{"compound": "SI2O6 (iodosyl sulfate)", "space_group": "C2/c", "method": "r2SCAN+rVV10", "hole eff. mass (5° from c) [m_0]": 1.3, "b-axis hole effective mass [m_0]": 1.6, "m_h* (5° from a*) [m_0]": 2.5}
{"compound": "Br6 Ca1 Cl2 Sr3", "space_group": "C2/m", "method": "r2SCAN+rVV10", "effective mass of holes at 10° to the ab-plane normal [m_0]": 1.1, "b-axis hole effective mass [m_0]": 5.6, "hole effective mass at 10 degrees from the crystallographic a direction [m_0]": 8.1}
{"compound": "sodium tantalum sulfide NaTaS6", "space_group": "Cc", "method": "r²SCAN", "hole effective mass along [10−1] [m_0]": 1.8, "hole effective mass m_h* at 2° to the [101] axis [m_0]": 4.7, "b-axis hole effective mass [m_0]": 18}
{"compound": "Hg1 O6 Pt1 Te1", "space_group": "P-31c", "method": "r²SCAN", "hole effective mass in the ab plane [m_0]": 3.4, "hole effective mass along c [m_0]": 3.6}
{"compound": "Li1 Mn1 O8 P2", "space_group": "P-1", "method": "r2SCAN+U", "hole effective mass at 11° from the normal to the ac plane [m_0]": 2.2, "hole effective mass at 13 degrees from the crystallographic a direction [m_0]": 6.7, "hole eff. mass (3° from c) [m_0]": 33}
{"compound": "Br2 Hf1 I2", "space_group": "P2/c", "method": "r2SCAN+rVV10", "hole effective mass m_h* at 7° to the [101] axis [m_0]": 0.39, "hole effective mass m_h* at 7° to the [10−1] axis [m_0]": 1.3, "b-axis hole effective mass [m_0]": 47}
{"compound": "Na2IrTeO6", "space_group": "R3", "method": "r²SCAN", "hole effective mass in the ab plane [m_0]": 6.3, "hole effective mass along c [m_0]": 36}
{"compound": "CsSrRuCl6", "space_group": "P312", "method": "r2SCAN+rVV10", "hole effective mass in the ab plane [m_0]": 18}
{"compound": "sodium thulium chloride Na3TmCl6", "space_group": "R-3", "method": "r2SCAN+rVV10", "hole effective mass in the ab plane [m_0]": 7.0, "hole effective mass along c [m_0]": 5.2}
{"compound": "barium silicide Ba3Si2", "space_group": "P43212", "method": "r²SCAN", "hole effective mass in the ab plane [m_0]": 2.5, "hole effective mass along c [m_0]": 1.5}
{"compound": "calcium yttrium copper sulfide CaYCuS3", "space_group": "Pnma", "method": "r²SCAN", "b-axis hole effective mass [m_0]": 0.66, "hole effective mass along [100] [m_0]": 1.8, "hole effective mass along c [m_0]": 4.6}
{"compound": "barium calcium manganese sulfide BaCaMnS3", "space_group": "Cmcm", "method": "r2SCAN+rVV10", "hole effective mass along c [m_0]": 1.6, "b-axis hole effective mass [m_0]": 4.9, "hole effective mass along [100] [m_0]": 20}